DFT results

DFT-r2SCAN run on ScVAu4 (P4/mmm) finished: Sc 3d contribution to N(E_F) in states per eV per Sc atom = 0.26, V 3d contribution to N(E_F) in states per eV per V atom = 0.46, Au 5d contribution to N(E_F) in states per eV per Au atom = 0.022